tetragonal YGaP2 (yttrium gallium phosphide) (P-4m2, No. 115) was studied in DFT-PBEsol, where its unit cell volume equals 100.1 Å³ and its number of atoms in the cell equals 4. Within r²SCAN0, CaTe2O5 (P21/c) is found to have a volume of the conventional unit cell (32 atoms) of 539.8 Å³. orthorhombic Li-Ir-Al compound Li5Ir6Al (Immm, No. 71) was studied in N12, where its unit cell volume (24 atoms) equals 288.5 Å³ and its volume per atom equals 12.02 Å³. tetragonal Ca-Zn-Bi compound CaZnBi (I4/mmm, No. 139) was studied in DFT-HSE06, where its unit cell volume equals 316.1 Å³ and its number of atoms in the cell equals 12. cubic Ba2LaPuO6 (barium lanthanum plutonium oxide) (Fm-3m, No. 225) was studied in DFT-r2SCAN, where its cell volume V equals 713.2 Å³ and its number of atoms in the cell equals 40. Within r²SCAN+rVV10, tetragonal KAlSe2 (potassium aluminum selenide) (I4/mcm, No. 140) is found to have a cell volume V (Z = 4) of 408.0 Å³. Within DFT-PBEsol, Ga4AlInN4SbP (Cm) is found to have a volume of the conventional unit cell of 362.2 Å³, a number of atoms in the cell of 24 and a volume per atom of 15.09 Å³. Within DFT-r2SCAN, tetragonal Nb8K3O10F4 (P4mm, No. 99) is found to have a unit-cell volume (Z = 1) of 374.0 Å³.